Computed values

When Mn$_{9}$O$_{16}$Zn$_{3}$ in P-4m2 is calculated with r2SCAN+U and HSE06, the C$_{11}$ is 297 GPa, the C$_{12}$ is 89.8 GPa, the C$_{13}$ is 112 GPa, the C$_{33}$ is 185 GPa, the C$_{44}$ is 62.9 GPa and the C$_{66}$ is 34.2 GPa.